First-principles data

At the r²SCAN level, Ca2Ni3CuP4 (space group P-4m2) shows a shear modulus G of 59.5 GPa, a Young's modulus E of 153 GPa, a Poisson's ratio of 0.29, a mass density of 5.04 g/cm³, a K of 120 GPa and a universal elastic anisotropy (A_U) of 0.18.

According to r²SCAN, Ca2Al3Si (space group R-3m) has an Al 3p electron count per atom (filled states) of 2.5, an occupied Al 3p band centre relative to E_F of -3.20 eV, a Si 3p electron count per atom (filled states) of 3.3 and an occupied Si 3p band centre relative to E_F of -2.94 eV.

At the r²SCAN+rVV10 level, Ba2AgP2 (space group C2/m) shows a Bader partial charge averaged over Ba sites of 1.29 e, a Bader partial charge averaged over Ag sites of -0.17 e and a Bader partial charge averaged over P sites of -1.21 e.

At the r²SCAN+SOC level, holes in MgGa2SiN4 (space group I-42m) shows a Seebeck coefficient at room temperature and a carrier concentration of 1e+18 cm⁻³ of 588 uV/K, a Seebeck coefficient at room temperature and a carrier concentration of 1e+19 cm⁻³ of 392 uV/K, a Seebeck coefficient at room temperature and a carrier concentration of 1e+20 cm⁻³ of 214 uV/K and a Seebeck coefficient at room temperature and a carrier concentration of 1e+21 cm⁻³ of 129 uV/K.

At the r²SCAN with HSE06 band edges level, a chlorine-on-nitrogen antisite defect in La(CN2)Cl (space group P21/m) (site 2e at 0.12 0.25 0.88, in equilibrium with the phases into which the crystal would decompose) (remark: further charges may be stable) shows a formation energy for E_F in the middle of the band gap of 3.30 eV.

According to r²SCAN, Cs2BO3 (space group P63/mmc) has an effective hole mass parallel to the ab plane of 7.0 m0 and a hole effective mass along the c axis of 22 m0.

At the r²SCAN level, Nb3GaN (space group Cmcm) shows an average QTAIM atomic volume of Nb of 14.9 Å³, an average QTAIM atomic volume of Ga of 17.6 Å³ and an average QTAIM atomic volume of N of 10.2 Å³.

According to r²SCAN, Ti2VZnC (space group P4/mmm) (remark: With all its spins parallel, the crystal lies 5.6 meV per spin above this order in r2SCAN, which is far more than in the model. So its spins don't follow the model, and none of these values can be relied on) has a Curie-Weiss temperature θ_CW of 162 K.

At the r²SCAN level, Mg5Rh2Au (space group Pbam) shows a Bader partial charge averaged over Mg sites of 1.53 e, a Bader partial charge averaged over Rh sites of -2.63 e and a Bader partial charge averaged over Au sites of -2.40 e.

According to r²SCAN+rVV10, P4O7S (space group P-1) has an elastic constant C45 of -2.8 GPa, an elastic constant C46 of -1.4 GPa and an elastic constant C56 of -1.7 GPa.

According to r²SCAN, V3Cu2 (space group I4/mmm) (at 3 GPa) has a lowest zone-centre optic mode frequency (negative when imaginary) of 151.8 cm^-1.

According to r²SCAN, SrNiAl3 (space group Pnma) has an abs(C_Q) for Ni of 8.90 MHz and a highest nuclear quadrupole resonance frequency of nickel of 4.94 MHz.

At the HSEsol level, CoAl2TeO8 (space group Cmmm) shows a net magnetization of 0.1 μB/atom.

According to r²SCAN, CoPtZn2 (space group Fm-3m) has a magnitude of the Co spin magnetic moment with spin-orbit coupling of 1.62 μB.

At the r²SCAN+rVV10 level, the SrO2(001) [I4/mmm]/In2S3(001) [I41/amd] interface shows an interfacial work of separation of 0.416 J m⁻², a shortest interatomic distance across the interface of 2.83 Å and an interface dipole (ID) of -0.548 eV.

According to rev-vdW-DF2, Ta3Pd (space group Cmmm) has a density of states within about 0.2 eV of the Fermi energy of 0.970 states/eV per atom and an average Fermi velocity of 3.944 10⁵ m/s.

At the r²SCAN+rVV10 level, FeNb2S4 (space group P-3m1) shows a net magnetization of 0.0 μB/atom.

According to r²SCAN, ZrMn (space group Fd-3m) has an electric field gradient (EFG) V_zz at zirconium nuclei of 7.49 ×10²¹ V/m², an asymmetry parameter η of the Zr EFG tensor of 0.84, an abs(C_Q) for Zr of 31.9 MHz and a highest nuclear quadrupole resonance frequency of zirconium of 8.65 MHz.

According to r²SCAN, cobalt diphosphide (space group Pnnm) has an unscreened free-electron (Drude) plasma energy of 3.34 eV, a minimum unscreened ħω_p over polarizations of 2.36 eV, a lowest plasmon energy ħω_pl of 1.02 eV, an onset of interband transitions of 1.30 eV, a transparency window width above the plasmon energy of 0.28 eV and a total solar absorptance of an opaque surface of 57 %.

At the r²SCAN level, Sr4PtN (space group C2/c) shows a cell volume per atom of 30 Å³/atom.

At the r²SCAN level, Ir4ZnAl3 (space group R-3m) shows an unscreened free-electron (Drude) plasma energy of 5.74 eV, a minimum unscreened ħω_p over polarizations of 5.59 eV, a lowest plasmon energy ħω_pl of 20.39 eV, a total solar absorptance of an opaque surface of 46 %, a T_lum (film thickness 10 nm) of 32 % and a bandwidth of hyperbolic dispersion of 0.00 eV.

At the r²SCAN with HSE06 band edges level, a substitutional cobalt impurity at the nickel site in 2H-barium nickelate (in the growth that favours it most) shows a ΔE_f(q = +1) with the Fermi energy at the VBM of -1.26 eV, a ΔE_f(q = 0) with the Fermi energy at the VBM of 0.06 eV and a ΔE_f(q = -1) with the Fermi energy at the VBM of 2.20 eV.

At the r²SCAN+D3(BJ) level, a substitutional aluminum impurity at the tantalum site in 2H-tantalum diselenide (1 in 8) shows a lattice parameter a of 3.460 Å, a c lattice constant of 12.99 Å, an average distance from the dopant site to its 6 nearest neighbors of 2.597 Å and a relative change in mean atomic volume of 0.809 %.

According to r²SCAN, palladium sesquioxide (space group Cmmm) has a net magnetization of 0.0 μB/atom.

At the r²SCAN level, fcc calcium (space group Fm-3m) shows a mass density of 1.54 g/cm³ and an electronic density of states at the Fermi level N(E_F) of 1.245 per eV per atom. Measurements on it find a density of 1550 kg/m³, or 1.55 g/cm³ (α fcc, 298 K).

At the r²SCAN level, Sr2AgSbO6 (space group P21/c) shows a mean onsite force constant of the silver atoms of 375 N/m, a mean onsite force constant of the strontium atoms of 118 N/m, a mean onsite force constant of the antimony atoms of 531 N/m and a mean onsite force constant of the oxygen atoms of 190 N/m.

At the r²SCAN level, ZrNiGe (space group Pnma) shows a PDOS(E_F) of zirconium 4d orbitals per eV per atom of Zr of 0.24, a PDOS(E_F) of nickel 3d orbitals per eV per atom of Ni of 0.20, a PDOS(E_F) of germanium 4s orbitals per eV per atom of Ge of 0.002 and a PDOS(E_F) of germanium 4p orbitals per eV per atom of Ge of 0.054.

At the r²SCANh level, LaHf3N5 (space group Cmcm) shows a theoretical direct band gap of 1.27 eV, a theoretical fundamental gap including spin–orbit effects of 1.01 eV, a mass density of 10.46 g/cm³ and a ΔE vs. competing phases of -54 meV/atom.

At the r²SCAN level, Ti5SiB2 (space group I4/mcm) shows a Bader partial charge averaged over Ti sites of 1.18 e, a Bader partial charge averaged over Si sites of -2.31 e and a Bader partial charge averaged over B sites of -1.80 e.

According to r²SCAN with HSE06 band edges, a substitutional magnesium impurity at the aluminum site in AgCd2AlO4 (space group I-42m) (in equilibrium with the phases into which the crystal would decompose) (remark: further charges may be stable) has a formation energy for E_F in the middle of the band gap of 1.95 eV.

According to HSE, PtSn (space group P63/mmc) (on the lattice of TiSn) has a lowest zone-centre optic mode frequency (negative when imaginary) of 44.35 cm^-1.

According to r²SCAN+U, Lu2CuB4O10 (space group P21/c) has an electric field gradient (EFG) V_zz at lutetium nuclei of 18.4 ×10²¹ V/m², an asymmetry parameter η of the Lu EFG tensor of 0.37, an abs(C_Q) for Lu of 1549 MHz, a highest nuclear quadrupole resonance frequency of lutetium of 327 MHz, an electric field gradient (EFG) V_zz at copper nuclei of -17.5 ×10²¹ V/m² and an asymmetry parameter η of the Cu EFG tensor of 0.52.